Al3CaLaO7 (100) in P21, no. 4, top layer Ca, then a half-occupied layer of La and 2 O, from the bulk band edges by HSE06 → E_vac − E_CBM -1.75 eV
MgN5O2P3Sr (10-1) in P21/c, no. 14, top layer P, then 2 N, O, SrMgN, P2O, 2 N, 2 N, P2O, SrMgN, O, 2 N, P, P, 2 N, O, SrMgN and P2O, from the bulk band edges by HSE06 → E_vac − E_CBM 0.77 eV